Simulation summary

According to r²SCAN+rVV10, IrBi2 intermetallic [Pnnm] has a volume-normalised absorption cross-section of a small spherical particle in water over 400–700 nm of 8.6 μm²/μm³ and a volume-normalised absorption cross-section of a small spherical particle in water over 700–1350 nm of 5.1 μm²/μm³.
At the r2SCAN level, strontium palladium platinum nitride (Sr6Pd2PtN) [P21/c] shows a distance between the nearest strontium and nitrogen atoms of 2.60 Å, a distance between the nearest strontium and platinum atoms of 2.98 Å and a distance between the nearest strontium and palladium atoms of 3.07 Å.
At the r2SCAN level, GaLi3O5Si [Pna21] (T = 300 K) shows an upper cut-off frequency enclosing 50% of the integrated spectral thermal conductivity κ(ω) for 100 nm grains of 94 cm^-1 and an upper cut-off frequency enclosing 90% of the integrated spectral thermal conductivity κ(ω) for 100 nm grains of 218 cm^-1.
According to r²SCAN+rVV10, C6H12Cl4Hg2N4 [Fddd] has a Hg 5d electron count per atom (filled states) of 9.9, a mean energy of the filled mercury 5d states measured from the valence band edge of -5.57 eV, a C 2p electron count per atom (filled states) of 2.8, a mean energy of the filled carbon 2p states measured from the valence band edge of -5.67 eV, a N 2p electron count per atom (filled states) of 3.6 and a mean energy of the filled nitrogen 2p states measured from the valence band edge of -4.25 eV.
At the r2SCAN level, Ti6IrGa [Pm-3] shows a ħω_p (intraband, unscreened) of 2.63 eV, a lowest plasmon energy ħω_pl of 16.33 eV, a plasmonic FOM (−Re ε/Im ε) at 633 nm of 0.18, a solar absorptance αs (opaque) of 38 %, a luminous transmittance of a 10 nm thick film of 20 % and an absorptive part ε2 of the interband dielectric function averaged from 800 to 2500 nm of 51.
At the r2SCAN level, Sr2O(CN2) [R-3m] (at 300 K) shows a lattice contribution to the thermal conductivity parallel to a of 4.1 W/m-K, a κ_lat (b axis) of 4.1 W/m-K and a κ_lat (c axis) of 5.4 W/m-K.
At the r2SCAN level, tetragonal zircon BiO4V [I41/amd] shows a modulus of rigidity of 38 GPa and a Young's modulus of elasticity of 103 GPa.
According to PBEsol, AlNaSe3SnTe [P1] (under 6 GPa) (remark: without LO-TO splitting) has a maximum zone-center phonon frequency (no LO-TO splitting) of 398 cm^-1.
According to PBEsol, Ge2Pd3Pt4Si2Ti [I4mm] has a D(E) averaged from about 0.4 eV below to about 0.4 eV above EF of 0.463 states/eV per atom and a mixing enthalpy with respect to P4mm Pt2Pd2SiGe and P4mm Pt2Ti2SiGe of 49.38 meV/atom.
At the r²SCAN+rVV10 level, P63/mmc C(0001) on R-3m RbDyS2(10-14) shows a shortest interatomic distance across the interface of 3.44 Å and an interface dipole potential step ΔV of -0.19 eV.
According to HSE06+SOC, calcium aluminum arsenide (Ca3AlAs3) [Pnma] has a σ/τ (undoped, 600 K) of 1.8e-05 ×10¹⁸ per Ω m s and a σ/τ (undoped, 900 K) of 0.0022 ×10¹⁸ per Ω m s.
At the r2SCAN level, ZrTiMn intermetallic [Imma] (remark: metallic, and in good metals electrons carry most of the heat) shows a ratio of bulk to shear moduli (K/G) of 1.84, a speed of longitudinal sound waves of 5.02 km s⁻¹, a transverse acoustic velocity of 2.82 km s⁻¹, an average elastic wave velocity vm of 3.13 km s⁻¹, a Debye temperature TD of 354 K and a glass limit of κ_lat of 0.86 W/m-K.